Calculated properties

## Fm-3m CeO2(110) on I-42d CuInS2(110)
r2SCAN+rVV10 with HSE06 band edges results
band offset VBM(CeO2) − VBM(CuInS2): -2.05 eV
band offset CBM(CeO2) − CBM(CuInS2): 0.241 eV

## tetragonal KInTe2(110) covered by cubic KF(100)
r2SCAN+rVV10 with HSE06 band edges results
band offset VBM(KF) − VBM(KInTe2): -4.00 eV
band offset CBM(KF) − CBM(KInTe2): 2.79 eV

## I4/mmm Bi2O2Se(112) on P42/n Ag4SiO4(111)
r2SCAN+rVV10 with HSE06 band edges results
band offset VBM(Bi2O2Se) − VBM(Ag4SiO4): 0.20 eV

## cubic InP(110) covered by tetragonal HfSiO4(100)
r2SCAN+rVV10 with HSE06 band edges results
band offset VBM(HfSiO4) − VBM(InP): -3.45 eV
band offset CBM(HfSiO4) − CBM(InP): 2.46 eV

## monoclinic TaON(100) covered by SiO2(001) [P4_12_12]
r2SCAN+rVV10 with HSE06 band edges results
band offset VBM(SiO2) − VBM(TaON): -1.62 eV
band offset CBM(SiO2) − CBM(TaON): 2.86 eV

## P63mc AlN(0001)B on F-43m GaN(111)A
r2SCAN+rVV10 with HSE06 band edges results
band offset VBM(AlN) − VBM(GaN): -1.30 eV
band offset CBM(AlN) − CBM(GaN): 1.34 eV
experiment: the interface of AlN with GaN: valence band offset 0.7 eV (GaN's edge is the higher), conduction band offset 1.45 eV (in size, (0001) face, AlN on GaN(0001), photoemission)

## tetragonal AlInAs2(112) [zincblende (110)] covered by tetragonal CdSnAs2(110), coincidence cell 2
r2SCAN+rVV10 with dielectric-dependent hybrid r2SCAN band edges results
remark: not checked against measurements
band offset VBM(CdSnAs2) − VBM(AlInAs2): 0.32 eV
band offset CBM(CdSnAs2) − CBM(AlInAs2): -1.09 eV

## tetragonal MgF2(100) covered by rhombohedral LiNbO3(11-20)
r2SCAN+rVV10 with HSE06 band edges results
band offset VBM(LiNbO3) − VBM(MgF2): 2.01 eV
band offset CBM(LiNbO3) − CBM(MgF2): -2.59 eV

## tetragonal SnO2(101) covered by tetragonal CsN3(110)
r2SCAN+rVV10 with HSE06 band edges results
band offset VBM(CsN3) − VBM(SnO2): 2.29 eV
band offset CBM(CsN3) − CBM(SnO2): 4.84 eV

## Fdd2 Ba3P4(010) on I-42d CuGaS2(101)
r2SCAN+rVV10 with HSE06 band edges results
band offset VBM(Ba3P4) − VBM(CuGaS2): 0.483 eV
band offset CBM(Ba3P4) − CBM(CuGaS2): -0.630 eV

## cubic MgO(100) covered by orthorhombic SrCaGe(100)
r2SCAN+rVV10 with HSE06 band edges results
band offset VBM(SrCaGe) − VBM(MgO): 4.56 eV
band offset CBM(SrCaGe) − CBM(MgO): -1.28 eV

## tetragonal InGaP2(100) [zincblende (110)] covered by tetragonal AlInP2(112) [zincblende (110)], coincidence cell 4
r2SCAN+rVV10 results
remark: not checked against measurements
band offset VBM(AlInP2) − VBM(InGaP2): -0.27 eV
band offset CBM(AlInP2) − CBM(InGaP2): 0.15 eV

## cubic BaSnO3(100) covered by tetragonal Ba3In2O6(001)
r2SCAN+rVV10 with HSE06 band edges results
band offset VBM(Ba3In2O6) − VBM(BaSnO3): 0.805 eV
band offset CBM(Ba3In2O6) − CBM(BaSnO3): 0.337 eV

## cubic InP(110) covered by hexagonal PrBr3(10-10)
r2SCAN+rVV10 with HSE06 band edges results
remark: 4f levels left out
band offset VBM(PrBr3) − VBM(InP): -2.14 eV
band offset CBM(PrBr3) − CBM(InP): 0.787 eV

## cubic KCl(100) covered by hexagonal BeO(10-10)
r2SCAN+rVV10 with HSE06 band edges results
band offset VBM(BeO) − VBM(KCl): -0.141 eV
band offset CBM(BeO) − CBM(KCl): 2.86 eV

## cubic ZnSe(110) covered by tetragonal ZnGeAs2(110)
HSE06 results
remark: not checked against measurements
band offset VBM(ZnGeAs2) − VBM(ZnSe): 1.03 eV
band offset CBM(ZnGeAs2) − CBM(ZnSe): -0.27 eV

## Pbcn Rh2S3(100) on P4/nmm PrSF(001)
r2SCAN+rVV10 with HSE06 band edges results
remark: 4f levels left out
band offset VBM(Rh2S3) − VBM(PrSF): 1.58 eV
band offset CBM(Rh2S3) − CBM(PrSF): 0.646 eV

## I-42m Cu2CdSnTe4(101) on Pnma BaH2(100)
r2SCAN+rVV10 with HSE06 band edges results
band offset VBM(Cu2CdSnTe4) − VBM(BaH2): 1.50 eV
band offset CBM(Cu2CdSnTe4) − CBM(BaH2): -1.87 eV

## trigonal Sm2O2Se(01-11) covered by cubic LiBr(100)
r2SCAN+rVV10 with HSE06 band edges results
remark: 4f levels left out
band offset VBM(LiBr) − VBM(Sm2O2Se): -1.47 eV
band offset CBM(LiBr) − CBM(Sm2O2Se): 1.69 eV

## monoclinic HgCdO2(100) covered by tetragonal La2O2Te(101)
r2SCAN+rVV10 with HSE06 band edges results
band offset VBM(La2O2Te) − VBM(HgCdO2): 1.69 eV
band offset CBM(La2O2Te) − CBM(HgCdO2): 2.46 eV

## tetragonal InGaAs2(001) [zincblende (100)] covered by cubic NiO(100)
r2SCAN+rVV10 with HSE06 band edges results
band offset VBM(NiO) − VBM(InGaAs2): -1.93 eV
band offset CBM(NiO) − CBM(InGaAs2): 2.13 eV

## Fm-3m K2SiF6(111) on R3m Sb2TeSe2(0001)
r2SCAN+rVV10 with HSE06 band edges results
band offset VBM(K2SiF6) − VBM(Sb2TeSe2): -4.67 eV
band offset CBM(K2SiF6) − CBM(Sb2TeSe2): 5.02 eV

## I41/amd NbBO4(100) on Pm-3m KMgH3(110)
r2SCAN+rVV10 with HSE06 band edges results
band offset VBM(NbBO4) − VBM(KMgH3): -1.81 eV
band offset CBM(NbBO4) − CBM(KMgH3): -1.13 eV

## orthorhombic Sb2S3(100) covered by cubic Mg2Ge(110), coincidence cell 2
r2SCAN+rVV10 with HSE06 band edges results
band offset VBM(Mg2Ge) − VBM(Sb2S3): 0.871 eV
band offset CBM(Mg2Ge) − CBM(Sb2S3): -0.493 eV